RbAg7Bi8F32 in P4/mmm / r2SCAN0 / magnetic moment per atom: 0.0 μB per atom
VNb₃Se₆ in #182 / hybrid DFT (HSE06) / calculated electronic band gap: 0.0 eV
VAlSr₂O₅ in #46, at 600 K / r2SCAN+U / size of cubic forces relative to harmonic forces in per cent for classical thermal motion: 21 / percent 4-phonon contribution to τ⁻¹ of heat-carrying phonons: 12 / 100 × κC/(κP + κC): 25
Ir₄RhFe in #47 / DFT (r2SCAN) / shortest Ir–Ir distance: 2.63 Å / shortest Fe–Ir distance: 2.65 Å / shortest Rh–Rh distance: 2.71 Å
AcTlK₂O₄ in #10 / DFT (r2SCAN) / energy above the convex hull: 62 meV/atom / cohesive energy per atom: 4.25 eV atom⁻¹ / crystal density: 6.65 g/cc / energy of formation including the spin-orbit interaction: -1.904 eV atom⁻¹
TlPbFeBr5 in C2/c / r2SCAN+U+rVV10 / abs(m_spin) on Fe (SOC): 3.56 μ_B
La₂NIBr₂ in #12 / hybrid DFT (HSE06) / calculated electronic band gap: 2.7 eV
TmIrSn in P-62m / DFT (r2SCAN) / 11 component of the elastic stiffness tensor in Voigt notation: 213 GPa / 12 component of the elastic stiffness tensor in Voigt notation: 98.9 GPa / 13 component of the elastic stiffness tensor in Voigt notation: 117 GPa / 33 component of the elastic stiffness tensor in Voigt notation: 144 GPa / 44 component of the elastic stiffness tensor in Voigt notation: 63.7 GPa